First-principles data

[DFT-r2SCAN] Sc6Os7Al8Si8 in Fm-3m, no. 225, (110) surface plane: surface energy γ = 1.76 J m-2
[DFT-r2SCAN] RbFe3Te3 in P21/m, (001) surface: surface energy γ = 0.19 J m-2